[AM05] tetragonal NbW₂Mo₅ (I4/mmm, #139), neutral Nb on the W site (Nb_W), relative to the pure elements, supercell of 32 atoms (remark: doubtful: it includes the strain energy of another functional's geometry): formation enthalpy = -0.35 eV
[DFT (r2SCAN)] rhombohedral Sc₈Ge₃AsTe₄ (R-3m, #166): number of 3d electrons per scandium atom in filled states = 1.8, normalized first moment of the occupied Sc 3d projected density of states about EF = -2.50 eV, number of 4s electrons per germanium atom in filled states = 1.5, normalized first moment of the occupied Ge 4s projected density of states about EF = -8.46 eV, number of 4p electrons per germanium atom in filled states = 3.5, normalized first moment of the occupied Ge 4p projected density of states about EF = -1.99 eV
[DFT (r2SCAN)] trigonal HfZr₂O₃ (P-31m, #162): enthalpy of formation = -2.74 eV per atom
[r2SCAN+rVV10 shifted to the HSE06 gap] monoclinic CsNaLaCl₅ (C2/c, #15): direct absorption onset at α = 1 μm⁻¹ = 6.41 eV, calculated E_onset − Eg = 0.08 eV, direct absorption onset at α = 10 μm⁻¹ = 6.55 eV, direct absorption coefficient at 589 nm = 0.00 per μm, η_max of an ideal 0.5 μm thick solar cell (direct transitions only) = 0.0 %
[DFT (r2SCAN)] orthorhombic ZrPtSi (Pnma, #62), (001)-oriented surface, Pt termination above Si: directionally averaged tensile surface stress = 1.7 N/m
[DFT (r2SCAN)] tetragonal Co₅Au₂Ga₂ (I4/mmm, #139) (remark: the magnetic order is undecided): net spin moment = 0.93 μ_B/atom
[r2SCAN+rVV10] tetragonal ZrCd (P4/nmm, #129): enthalpy of formation = -0.15 eV per atom
[DFT (r2SCAN)] cubic PdInSb (F-43m, #216): shear modulus μ = 23.7 GPa, Young's modulus = 65.4 GPa, Poisson ratio = 0.38, calculated density = 8.40 g/cm³, bulk modulus of elasticity = 91.4 GPa, universal anisotropy index A^U = 0.01
[r2SCAN+rVV10] zircon-type HfSiO₄(101)/fcc Ni(111) (remark: this method missed its lab check): static relative permittivity of the film normal to the interface = 11.6
[DFT (r2SCAN)] tetragonal Cr₅Ta₃N₄ (P4mm, #99): magnetization = 0.14 T, spin polarization ratio at the Fermi level = -14 %
[r2SCAN+rVV10 shifted to the HSE06 gap] monoclinic Na₂CdGeSe₄ (C2, #5): b-axis refractive index at 589 nm = 2.47, refractive index along the a axis at 589 nm = 2.53, refractive index at 589 nm normal to the ab plane = 2.68
[DFT (r2SCAN)] orthorhombic Y₃MgIn₂ (Cmmm, #65): energy below which phonons contribute half of the electrical resistivity at 77 K = 11 meV
[r2SCAN+rVV10 and r2SCAN] monoclinic HfGe₂F₈ (C2/m, #12): Fröhlich coupling constant α for electrons = 7.90, mean LO phonon frequency ωLO = 43 meV
[DFT (r2SCAN)] monoclinic Li₂WO₃(TeO₃) (P2₁/c, #14): vibrational Helmholtz energy A_vib at 50 K = 70 meV atom⁻¹, vibrational Helmholtz energy A_vib at 100 K = 68 meV atom⁻¹, vibrational Helmholtz energy A_vib at 200 K = 59 meV atom⁻¹, vibrational Helmholtz energy A_vib at 298 K = 42 meV atom⁻¹, vibrational Helmholtz energy A_vib at 600 K = -44 meV atom⁻¹, vibrational Helmholtz energy A_vib at 1000 K = -213 meV atom⁻¹
[r2SCAN + spin-orbit coupling] monoclinic HgC₄N₂H₄Br₂ (C2/m, #12), electron transport: Seebeck coefficient α for a doping density of 1e+18/cm³ at 600 K = -659 μV/K, Seebeck coefficient α for a doping density of 1e+19/cm³ at 600 K = -461 μV/K, Seebeck coefficient α for a doping density of 1e+20/cm³ at 600 K = -266 μV/K, Seebeck coefficient α for a doping density of 1e+21/cm³ at 600 K = -99 μV/K
[DFT (r2SCAN)] rhombohedral Pd₁₂Cu₆Te (R-3, #148): unscreened plasma frequency = 3.12 eV, √⟨v_F²⟩ = 2.72 ×10⁵ m/s, product of resistivity and mean free path = 16.0 ×10⁻¹⁶ Ω m², smallest principal plasma frequency = 3.06 eV, ωp,max = 3.24 eV, ρ × λ (best axis) = 14.4 ×10⁻¹⁶ Ω m²